{"formula": "beta-FeMoO4", "sg": "C2/m", "xc": "r2SCAN+U", "net moment [μB/formula unit]": 0.00}